DFT results

When Al3Be2As3I4 (C222_1, no. 20) is calculated with HSE06+D3, the unit cell volume (48 atoms) is 1248 Å³. When C15 Cr2Nb is calculated with DFT-r2SCAN, the unit cell volume is 330.5 Å³ and the number of atoms in the cell is 24. We ran DFT-r2SCAN on SnCu2Se2S (Cc, no. 9) and found that its conventional cell volume is 531.1 Å³ and its number of atoms in the cell is 24. We ran DFT-PBEsol on Ru4YSi6 (I-42m, no. 121) and found that its volume of the conventional unit cell (22 atoms) is 348.9 Å³. We ran DFT-r2SCAN on PtSm2BaO5 (P4/mbm, no. 127) and found that its cell volume (18 atoms) is 264.8 Å³ and its volume per atom is 14.71 Å³. We ran DFT-PBE on Sr2SbF7 (C2/c, no. 15) and found that its cell volume is 678.0 Å³, its number of formula units Z is 4 and its volume per atom is 16.95 Å³. When Mg2ZnSe2Te (Immm) is calculated with DFT (LDA), the volume of the conventional unit cell (12 atoms) is 253.4 Å³. We ran DFT-r2SCAN on CdZnTe2 (Pna21) and found that its conventional cell volume (16 atoms) is 508.0 Å³. We ran HSE06+D3(BJ) on SbS2 (C2/m) and found that its unit-cell volume is 259.4 Å³ and its number of atoms in the cell is 12. When Be6Ni6Ca (I4/mmm, no. 139) is calculated with DFT-r2SCAN, the volume of the conventional unit cell is 272.0 Å³ and the number of atoms in the cell is 26. We ran DFT-PBE on Ni2Ag3 (P-3m1) and found that its conventional cell volume (5 atoms) is 82.20 Å³. When ordered Zn0.2Hg0.8S0.2Se0.2Te0.6 (Cm, no. 8) is calculated with DFT-r2SCAN, the unit-cell volume is 611.3 Å³ and the number of atoms in the cell is 20. We ran DFT-PBEsol on SnInLi2 (Fm-3m, no. 225) and found that its conventional cell volume is 304.7 Å³ and its number of atoms in the cell is 16. When ZrHfC2 (R-3m, no. 166) is calculated with DFT-PBE, the unit-cell volume (hexagonal axes) is 153.6 Å³, the number of formula units Z is 3 and the volume per atom is 12.80 Å³. When CeTi2O6 (C2/m) is calculated with DFT-r2SCAN, the conventional cell volume (18 atoms) is 223.7 Å³. When H4ScNF4 (I4/mcm, no. 140) is calculated with CHGNet 0.3.0+D3(BJ) (machine-learned potential), the cell volume is 404.1 Å³, the number of atoms in the cell is 40 and the volume per atom is 10.10 Å³. We ran rVV10 on NbHf2Sb (P4/mmm, no. 123) and found that its volume of the conventional unit cell (Z = 1) is 85.33 Å³ and its volume per atom is 21.33 Å³. We ran DFT (LDA) on rock salt aluminum antimonide and found that its conventional cell volume (8 atoms) is 181.1 Å³. We ran DFT-r2SCAN on WZrB4 (Cmmm, no. 65) and found that its unit cell volume (24 atoms) is 238.1 Å³. When Sc8SbSi7O28 (Cm, no. 8) is calculated with r2SCAN0, the unit-cell volume (88 atoms) is 1016 Å³ and the volume per atom is 11.55 Å³. We ran DFT-PBE on cesium hexafluorohafnate (P-3m1, no. 164) and found that its cell volume is 189.9 Å³ and its number of formula units Z is 1. When Cr2MoRh9 (P-3m1) is calculated with DFT-r2SCAN, the conventional cell volume is 164.8 Å³ and the number of formula units Z is 1. We ran DFT (LDA) on L10 GaTi and found that its unit cell volume is 29.34 Å³ and its number of atoms in the cell is 2. We ran DFT-r2SCAN on Ni2La3C6 (I4/mmm, no. 139) and found that its unit-cell volume is 330.9 Å³ and its number of formula units Z is 2.